Simulation summary

Crystal, Space group, Case, Theory, Remark, Formation enthalpy [eV]
orthorhombic SrPtCuAl5, Imm2, "point defect Al_i[0], 32-atom cell, from the pure elements", r2SCAN+SOC, doubtful: it includes the strain energy of another functional's geometry, 2.13
ZrNiAuAl, P-6m2, "neutral Zr vacancy (8-fold site), 32-atom cell, from the pure elements", DFT (PBEsol), -, 3.33
tetragonal PtPd12Bi3, P4/mmm, "point defect Va_Pd[0] (site 1 of 5), 32-atom cell, from the pure elements", DFT (r2SCAN), -, 1.53
hexagonal ZrOsP, P-62m, "point defect Va_Os[0], Os-rich", DFT (r2SCAN), -, 0.42